First-principles data

Compound, Symmetry, Method, Remark, Result
Au12MoCr2, I4/m, r²SCAN, doubtful, cell volume V (30 atoms) 515.3 Å³
NaSbTe2, R-3m, r²SCAN, -, "cell volume V (hexagonal axes, 12 atoms) 380.4 Å³"
InPdSi, I4mm, PET-OMat-S (machine-learned potential), -, cell volume V (6 atoms) 109.7 Å³; volume per atom 18.29 Å³
Sn3SiGe4, P-43m, r²SCAN, -, cell volume V 213.6 Å³; number of formula units Z 1
MgSr2H6, P-3m1, PET-OMAD-S+D3(BJ) (machine-learned potential), -, cell volume V 99.89 Å³; number of atoms in the cell 9
PtCu, Pm-3m, EAM (force field), -, cell volume V (2 atoms) 24.92 Å³
Re3VZr2, R-3m, DFT-LDA, -, cell volume V (hexagonal axes) 296.3 Å³; number of atoms in the cell 18
ZnHgCaTe3, P3m1, DFT-LDA, -, cell volume V (6 atoms) 200.3 Å³
TiHfSbSe6, C2/m, r2SCAN+rVV10, -, cell volume V (Z = 8) 1827 Å³
La2Pd2O3N, Fmmm, r2SCAN+rVV10, -, cell volume V 453.5 Å³; number of formula units Z 4
Y2ZnNiSe5, P-4m2, r2SCAN+rVV10, -, cell volume V (Z = 4) 832.0 Å³
ordered CsRbBa0.5Sr0.5ThO4, Pma2, r²SCAN, -, cell volume V 665.9 Å³; number of atoms in the cell 32